Q: What does HSE06 with spin–orbit coupling give for orthorhombic PdSe2 (Pbca, No. 61)?
A: The Seebeck coefficient along c at zero doping and T = 300 K is 537 μV K⁻¹, the Seebeck coefficient along c at zero doping and T = 600 K is 327 μV K⁻¹ and the Seebeck coefficient along c at zero doping and T = 900 K is 258 μV K⁻¹.